With r2SCAN, we obtain for Fe3RuSi4 [Im-3m] an average linear CTE at 300 K of 8.481 10⁻⁶/K, an average Grüneisen parameter at 300 K of 2.084, a heat capacity Cp at 300 K of 173.20 J/(mol K) and an entropy at 298.15 K of 163.04 J/(mol K).
Calculations on KPd2Sb2 [C2/m] with r2SCAN+rVV10 yield an energy above the convex hull of 1 meV atom⁻¹, a cohesion energy of 3.59 eV per atom, a D(EF) of 0.35 per eV per atom, a bare linear specific-heat coefficient γb of 4.10 mJ/(mol K²), a crystallographic density Dx of 6.75 g/cc and a ΔEf with SOC of -0.503 eV per atom.
Experimentally, CoB (Pnma) has a heat capacity of 34.6 J/(mol K) (B27, 298 K). Calculations on cobalt monoboride (CoB) [Pnma] with PBEsol, quasi-harmonic to first order, at constant pressure, with the electrons' part, if any yield a PBEsol specific heat at constant pressure at 300 K of 36.6 J/(mol K).
With r2SCAN, we obtain for amorphous Zr51Mo49 (remark: a learned potential made the glass) a total DOS at the Fermi level of 0.95 per eV per atom and a bare Sommerfeld coefficient of 2.6 ×10⁻⁴ k_B/K per atom.
Calculations on Rb2Cu3RhF12 [R-3m] with r2SCAN yield an energy above the convex hull of 11 meV atom⁻¹, a cohesion energy of 3.76 eV per atom, a D(EF) of 0.31 per eV per atom, a bare linear specific-heat coefficient γb of 13.3 mJ/(mol K²) and a crystallographic density Dx of 4.22 g/cc.
With r2SCAN, we obtain for Sr3Si2B6O16 [P-1] a constant-volume heat capacity at 50 K of 51 J/(mol K), a constant-volume heat capacity at 100 K of 143 J/(mol K), a constant-volume heat capacity at 200 K of 281 J/(mol K), a constant-volume heat capacity at 298 K of 386 J/(mol K), a constant-volume heat capacity at 600 K of 556 J/(mol K) and a constant-volume heat capacity at 1000 K of 624 J/(mol K).
With r2SCAN+rVV10, we obtain for cesium hexachloroselenate (Cs2SeCl6) [Fm-3m] a constant-volume heat capacity at 50 K of 97.2 J/(mol K), a constant-volume heat capacity at 100 K of 162.9 J/(mol K), a constant-volume heat capacity at 200 K of 204.3 J/(mol K), a constant-volume heat capacity at 298 K of 214.2 J/(mol K), a constant-volume heat capacity at 600 K of 222.3 J/(mol K) and a constant-volume heat capacity at 1000 K of 223.2 J/(mol K).
Calculations on SrMo2Si2C [P4/mmm] with PBEsol+DMFT yield a Sommerfeld constant of 8.208 mJ/(mol K²).
Calculations on HfTa2Ga4 [I4/mmm] with r2SCAN yield an energy above the convex hull of 45 meV atom⁻¹, a cohesion energy of 5.16 eV per atom, a D(EF) of 0.22 per eV per atom, a bare linear specific-heat coefficient γb of 3.57 mJ/(mol K²), a crystallographic density Dx of 11.59 g/cc and a ΔEf with SOC of -0.362 eV per atom.
With PBEsol+DMFT, we obtain for titanium monoselenide (TiSe) [Pnma] a Sommerfeld constant of 3.222 mJ/(mol K²).
With r2SCAN, we obtain for Ti4Pd2Pt3 [C2/m] an energy above the convex hull of 54 meV atom⁻¹, a cohesion energy of 5.72 eV per atom, a D(EF) of 0.61 per eV per atom, a bare linear specific-heat coefficient γb of 13.05 mJ/(mol K²), a crystallographic density Dx of 11.82 g/cc and a ΔEf with SOC of -0.826 eV per atom.
With PBEsol+DMFT, we obtain for Ti4GePN2 [P-6m2] (in the V4GePN2 lattice) a Sommerfeld constant of 7.056 mJ/(mol K²).
Calculations on Ti4TaN5 [I4/m] (temperature: 300) with self-consistent phonons (a learned potential corrected by r2SCAN, on DFT's structure as the potential relaxed it when warm) yield a S_vib (300 K, SCPH, r2SCAN-corrected MLIP) of 172 J/(mol K), a SCPH stabilisation temperature with a machine-learned force field corrected to the r2SCAN level of 0.0 K and an anharmonicity measure σ^A at 300 K without zero-point motion (SCPH, r2SCAN-corrected potential) of 0.20.
With r2SCAN+DMFT at 600 K with a fixed double counting, we obtain for BaNiZn2 [Cmcm] a proportion of states on the magnetic ions at the poorer edge of the DMFT band gap, defined as 0 if the gap is absent or set by a broad band of 0.00 % and an electronic heat capacity coefficient by DMFT of 4.88 mJ/(mol K²).
Calculations on TiZn [Cmmm] with PBEsol+DMFT yield a Sommerfeld constant of 1.038 mJ/(mol K²).
Calculations on Sr2Zn4Ga [P2_1/m] with r2SCAN yield an energy above the convex hull of 48 meV atom⁻¹, a cohesion energy of 2.04 eV per atom, a D(EF) of 0.43 per eV per atom, a bare linear specific-heat coefficient γb of 7.14 mJ/(mol K²) and a crystallographic density Dx of 5.37 g/cc.
With r2SCAN, we obtain for Mg2Pt5Au [Pbam] an energy above the convex hull of 21 meV atom⁻¹, a cohesion energy of 4.99 eV per atom, a D(EF) of 0.79 per eV per atom, a bare linear specific-heat coefficient γb of 14.80 mJ/(mol K²), a crystallographic density Dx of 16.38 g/cc and a ΔEf with SOC of -0.560 eV per atom.
With r2SCAN, we obtain for Sr2Rh3PtSn4 [P-4m2] an energy above the convex hull of 39 meV atom⁻¹, a cohesion energy of 4.56 eV per atom, a D(EF) of 0.71 per eV per atom, a bare linear specific-heat coefficient γb of 16.7 mJ/(mol K²), a crystallographic density Dx of 8.52 g/cc and a ΔEf with SOC of -0.687 eV per atom.
Calculations on the ScRh2Si (1 0 0) surface [I4/mmm] (4.1 Å thick) with PBEsol+DMFT yield a Sommerfeld constant of 6.272 mJ/(mol K²).
With r2SCAN, we obtain for AgPb2NpO8 [C2/m] an energy above the convex hull of 58 meV atom⁻¹, a cohesion energy of 4.43 eV per atom, a D(EF) of 0.10 per eV per atom, a bare linear specific-heat coefficient γb of 2.8 mJ/(mol K²), a crystallographic density Dx of 8.54 g/cc and a ΔEf with SOC of -1.447 eV per atom.
Calculations on Zr4Nb2C3Bi3 [C2/c] with r2SCAN yield an energy above the convex hull of 82 meV atom⁻¹, a cohesion energy of 6.05 eV per atom, a D(EF) of 0.51 per eV per atom, a bare linear specific-heat coefficient γb of 14.3 mJ/(mol K²), a crystallographic density Dx of 9.27 g/cc and a ΔEf with SOC of -0.590 eV per atom.
Calculations on Zr2BiP [P63/mmc] with r2SCAN yield an energy above the convex hull of 0.0 meV atom⁻¹, a cohesion energy of 5.38 eV per atom, a D(EF) of 0.26 per eV per atom, a bare linear specific-heat coefficient γb of 2.44 mJ/(mol K²), a crystallographic density Dx of 7.97 g/cc and a ΔEf with SOC of -1.110 eV per atom.
With r2SCAN, we obtain for CaPtZn [Pnma] an energy above the convex hull of 0.0 meV atom⁻¹, a cohesion energy of 3.94 eV per atom, a D(EF) of 0.33 per eV per atom, a bare linear specific-heat coefficient γb of 2.31 mJ/(mol K²), a crystallographic density Dx of 8.47 g/cc and a ΔEf with SOC of -0.830 eV per atom.
Calculations on Ba4Re6O19 [I23] with r2SCAN yield an energy above the convex hull of 9 meV atom⁻¹, a cohesion energy of 5.92 eV per atom, a D(EF) of 0.34 per eV per atom, a bare linear specific-heat coefficient γb of 23.2 mJ/(mol K²), a crystallographic density Dx of 7.90 g/cc and a ΔEf with SOC of -2.209 eV per atom.